DFT results

- α-Tb2S3, N_S, 4c site (0.12, 0.25, 0.94), most favorable growth conditions for this defect: r2SCAN with HSE06 band edges midgap formation energy 1.77 eV
- Mg6ZrO8 in No. 225, Co_Zr, at the allowed chemical potentials that minimize its formation energy: r2SCAN with HSE06 band edges (remark: The perfect crystal gains by a distortion that a defect or a carrier set off in another calculation, so it is probably unstable at 0 K, and these numbers are for the undistorted form; Its formation energy is below zero at every Fermi level, so either the crystal takes up this defect in bulk, or a competing phase that would limit it isn't listed) midgap formation energy -2.22 eV
- GeAsSe in No. 12, V_As, at the allowed chemical potentials that minimize its formation energy: r2SCAN+rVV10 with HSE06 band edges midgap formation energy 1.57 eV
- La3CuSiSe7 in P63, Zr on La's site, in the growth that favours it most: r2SCAN+rVV10 with HSE06 band edges midgap formation energy 0.99 eV
- MgSe2O5 in No. 60, V_O, defect on 8d at 0.19, 0.21, 0.16, under the growth conditions where it forms most easily: r2SCAN with HSE06 band edges (remark: further charges may be stable) midgap formation energy 1.40 eV
- cubic Lu2O3, V_O, at the allowed chemical potentials that minimize its formation energy: r2SCAN with HSE06 band edges midgap formation energy -0.75 eV
- α-GaPO4, H_i, at the allowed chemical potentials that minimize its formation energy: r2SCAN with HSE06 band edges midgap formation energy 1.16 eV
- PtOF2 in No. 29, Ni_Pt, chemical potentials set by the host's decomposition products: r2SCAN+rVV10 with HSE06 band edges (remark: further charges may be stable) midgap formation energy 3.15 eV
- Ca2GeSiN4 in No. 82, Li_Ca, 2a site (0, 0, 0), in equilibrium with the host's decomposition products: r2SCAN with HSE06 band edges (remark: further charges may be stable) midgap formation energy 0.06 eV
- SrAs2O6 in P-31m, Li on Sr's site, in the growth that favours it most: r2SCAN with HSE06 band edges midgap formation energy 0.83 eV
- Ca4Nb2O9 in No. 14, La_Ca, Wyck. 4e, frac. coords 0.29 0.5 0.77, defect's lowest-energy growth limit: r2SCAN with HSE06 band edges (remark: further charges may be stable) midgap formation energy -1.53 eV
- Rb2CuTaSe4 in No. 70, W_Ta, at the allowed chemical potentials that minimize its formation energy: r2SCAN+rVV10 with HSE06 band edges midgap formation energy 0.56 eV